Calculated properties

Compound, Symmetry, System, Functional, Remark, Result
Ca2PdAu6, P-3m1, -, r2SCAN meta-GGA, -, optical reflectivity R at 450 nm 56 %; optical reflectivity R at 550 nm 58 %; optical reflectivity R at 633 nm 60 %; optical reflectivity R at 650 nm 61 %
IrGa2Sn, Cmcm, -, r2SCAN meta-GGA, -, volume per atom 17.7 Å^3/atom
ZrCoNi2P, Pmmn, -, r²SCAN+rVV10, the magnetic order is undecided, magnetic moment 0.48 μ_B/atom
Au4SnSiBi4, Pm, "biaxial ε∥ = +1.5%, (001) plane", DFT-LDA, -, D(E) averaged from about 0.2 eV below to about 0.2 eV above EF 0.479 states/eV per atom
RbHg4In2Ga3Se6S6, P1, (1-10) surface plane, r2SCAN meta-GGA, -, surface energy γ 0.29 J/m2
HgCd7Te8, F-43m, "V(Te), lattice site 16e (0.87, 0.87, 0.87), growth environment where the defect forms most readily", r²SCAN+rVV10 with HSE06 band edges, further charges may be stable, E_form at the VBM (q = +2) 0.81 eV; E_form at the VBM (q = 0) 1.79 eV
Y2Cu6Al, P-3m1, -, r2SCAN meta-GGA, -, incompressibility 105 GPa
Li10N3Br, P-6m2, "biaxial ε∥ = -1%, (0001) plane", DSH, -, calculated band-gap energy 3.20 eV
Gd(SO4)F (gadolinium fluoride sulfate), Pnma, -, r²SCAN and HSE06, -, highest longitudinal-optic (LO) polar mode frequency 1283 cm⁻¹
(C3H5ON2)(NO3), Cc, -, r²SCAN+rVV10, -, incompressibility 21 GPa
CaAg11Al, C2/m, -, r2SCAN meta-GGA, -, real part ε1 of the complex permittivity for 633 nm light -18; dielectric loss factor ε″ at 633 nm wavelength 8.4
In2GaAlSb4, Pmm2, -, PET-MAD-S 1.6 (machine-learned potential), -, formation energy per atom -0.23 eV/atom
Cu5Ag3, Amm2, -, DFT (PBEsol), -, lowest ω_opt(Γ) (< 0 if imaginary) 58.22 cm⁻¹
HfNi6Ge, P-6m2, -, rev-vdW-DF2, -, volume per atom 12.0 Å^3/atom
Ag3SbS4, Pmn21, -, r²SCAN with spin–orbit coupling, "The undoped crystal's own electrons and holes change the coefficient by 10 μV/K or more up to 10¹⁸ per cm³ at 600 K and up to 10¹⁹ at 900 K, and the second set's often at heavier doping and lower temperature too. Those values, of which some even have their sign reversed, hang on the gap, and on giving electrons and holes the same relaxation time. r2SCAN usually makes a gap too narrow. HSE06 gives these bands a gap of 1.20 eV", σ/τ at zero doping and T = 300 K 7.2e-05 ×10¹⁸ per Ω m s; σ/τ at zero doping and T = 600 K 0.031 ×10¹⁸ per Ω m s; σ/τ at zero doping and T = 900 K 0.29 ×10¹⁸ per Ω m s
a-Zr0.4Bi0.34Te0.26O1.83, -, -, r²SCAN+rVV10, a learned potential made the glass, high-frequency dielectric constant ε∞ 4.54; total static dielectric constant 22.9